Computed values

Tl2ReCl6 [Fm-3m] | r2SCAN+rVV10 | modulus of rigidity 11.5 GPa | Young's modulus E 29.8 GPa | transverse contraction ratio 0.30 | density ρ 5.81 g cm⁻³ | hydrostatic bulk modulus 24.4 GPa | universal anisotropy factor AU 0.39
Zr4C3P [R-3m] | r2SCAN | modulus of rigidity 145 GPa | Young's modulus E 351 GPa | transverse contraction ratio 0.21 | density ρ 6.24 g cm⁻³ | hydrostatic bulk modulus 201 GPa | universal anisotropy factor AU 0.07
Sr5Si2Sb [I4/mcm] | r2SCAN | modulus of rigidity 26.8 GPa | Young's modulus E 64.2 GPa | transverse contraction ratio 0.20 | density ρ 3.83 g cm⁻³ | hydrostatic bulk modulus 35.1 GPa | universal anisotropy factor AU 0.17
YMg2Ni [Cmcm] | r2SCAN | modulus of rigidity 28.1 GPa | Young's modulus E 73.1 GPa | transverse contraction ratio 0.30 | density ρ 3.94 g cm⁻³ | hydrostatic bulk modulus 60.7 GPa | universal anisotropy factor AU 1.4